Calculated properties

NaZn2(SO3)2(OH)·H2O in P-1; r²SCAN+rVV10; O 2p orbital occupancy per atom: 5.0; occupied O 2p band center relative to the valence band maximum: -3.88 eV
a-Hf0.74Al0.18La0.08O1.25N0.42; r²SCAN+rVV10 (remark: a learned potential made the glass); ρ: 8.51 g cm⁻³
La2Ni3IrGa4 in P-4m2; r2SCAN; D(E_F): 0.65 per eV per atom
FeNiCu2 in I-4m2; PBEsol; min. optical phonon freq. at Γ (imag. as negative): 195.6 1/cm